Within HSE06, Mg vacancy in Rb2Mg5As4 (Cmcm) (site 4c at 0 0.01 0.25) (remark: further charges may be stable) is found to have a charge-state transition level (0/1-) referenced to the VBM of 0.79 eV, a charge-state transition level (0/1-) under the CBM of 1.31 eV, a charge-state transition level (1-/2-) referenced to the VBM of 0.93 eV and a charge-state transition level (1-/2-) under the CBM of 1.18 eV. Within r2SCAN, Cu2PdY8 (#12) is found to have a worst-axis resistivity scaling figure of merit ρ0 × λ of 31.3 ×10⁻¹⁶ Ω m² and a current spin polarization of 24 %. Within r2SCAN+rVV10 with HSE06 band edges, lithium(110) bonded to calcium oxide (001) (rock salt structure) is found to have a Schottky barrier to the conduction band of 1.46 eV. Within r2SCAN, TlPO4 (Cmcm) is found to have an energy above the convex hull of 0.0 meV atom⁻¹, a cohesive energy of 4.57 eV per atom, a mass density of 6.31 g/cm³ and a ΔEf with SOC of -1.744 eV per atom. TlCrBr2F (P4/mmm) was studied in r2SCAN+U+rVV10, where its mean net atomic charge of Tl from Bader analysis equals 0.70 e, its mean net atomic charge of Cr from Bader analysis equals 1.47 e, its mean net atomic charge of Br from Bader analysis equals -0.68 e and its mean net atomic charge of F from Bader analysis equals -0.80 e. β-Mn-type Ag2Pd3S was studied in r2SCAN, where its 4d orbital population per Pd atom (occupied states) equals 9.3, its occupied Pd 4d band center relative to the Fermi level equals -3.03 eV, its 4d orbital population per Ag atom (occupied states) equals 9.9, its occupied Ag 4d band center relative to the Fermi level equals -4.45 eV, its 3p orbital population per S atom (occupied states) equals 4.4 and its occupied S 3p band center relative to the Fermi level equals -6.14 eV. Within HSE06, ordered Mg0.2Zn0.8O (#139) is found to have a lattice parameter along the a axis of 4.270 Å, a b-axis length of 4.271 Å, a cell length c of 21.35 Å, a mass density of 6.241 g/cm³, a nearest-neighbor distance averaged over all atoms of 2.124 Å and an average distance d_avg from Mg to the 6 nearest atoms of 2.126 Å. Si7C (Amm2) (-2% biaxial strain in the (010) plane) was studied in PBEsol, where its volume equals 16.8 Å^3/atom. Within r2SCAN, InAu10Sr (#47) is found to have a ħω_p of 4.68 eV, an rms band velocity at the Fermi level of 7.26 ×10⁵ m/s, a product of electrical resistivity ρ and carrier mean free path λ of 17.8 ×10⁻¹⁶ Ω m², a minimum plasma frequency of 4.02 eV, a largest intraband plasma frequency of 5.56 eV and a ρ0λ along the best axis of 14.4 ×10⁻¹⁶ Ω m². Al2Au2Dy (#129) was studied in LDA, where its near-Fermi-level density of states (DOS, window half-width ≈ 0.2 eV) equals 3.714 states/eV per atom, its near-EF spin polarization equals -88.40 % and its highest spin moment of any atom equals 4.640 μ_B. Within PET-OMAD-S (machine-learned potential), Hf2TaIrO8 (Cmm2) is found to have a lowest zone-center optical phonon frequency (negative if imaginary) of 58.20 cm⁻¹. The (103) surface of YRu2Ge2 (I4/mmm) (ending in Ru over Ge) was studied in r2SCAN, where its surface energy per unit area equals 1.53 J m⁻². Within r2SCAN, Co3Cu (P4/mmm) is found to have a lowest zone-center optical phonon frequency (negative if imaginary) of 146.8 cm⁻¹. Ga2Ir2Ca3 (#57) was studied in r2SCAN, where its formation energy equals -0.65 eV per atom. In2(SO4)3·5H2O (P-1) was studied in r2SCAN+rVV10, where its 3p orbital population per S atom (occupied states) equals 1.2, its normalized first moment of the occupied S 3p projected density of states about the VBM equals -5.84 eV, its 2p orbital population per O atom (occupied states) equals 4.9 and its normalized first moment of the occupied O 2p projected density of states about the VBM equals -2.92 eV. PdScAs (#189) was studied in r2SCAN, where its interband part of Im ε(ω) at a photon energy of 0.5 eV equals 18, its interband part of Im ε(ω) at a photon energy of 0.75 eV equals 13, its interband part of Im ε(ω) at a photon energy of 1 eV equals 14, its interband part of Im ε(ω) at a photon energy of 1.25 eV equals 18, its interband part of Im ε(ω) at a photon energy of 1.5 eV equals 21 and its interband part of Im ε(ω) at a photon energy of 2 eV equals 17.